First-principles data

DFT-r2SCAN run on TcCu49Ge6 in Pmm2 finished: unit cell volume (56 atoms) = 665.3 Å³
r²SCAN+rVV10 run on tetragonal NiCoGa2 in P4/mmm, #123 finished: unit cell volume (4 atoms) = 46.52 Å³
DFT-PBEsol run on monoclinic NiV2O6 in C2/m, #12 finished: unit cell volume (18 atoms) = 220.9 Å³
DFT-r2SCAN run on Co7Ir3 in Amm2 finished: unit cell volume (20 atoms) = 241.8 Å³
DFT-r2SCAN run on orthorhombic MgSc2SnN4 in Pmm2, #25 finished: unit cell volume = 106.3 Å³, number of formula units Z = 1
DFT-HSE06 run on C15 CsBi2 finished: unit cell volume (24 atoms) = 929.3 Å³
PBE+D3 run on cubic HoIr in Pm-3m, #221 finished: unit cell volume (Z = 1) = 38.34 Å³
r²SCAN+rVV10 run on full-Heusler Ni2ZrSn finished: unit cell volume = 243.4 Å³, number of atoms in the cell = 16, volume per atom = 15.21 Å³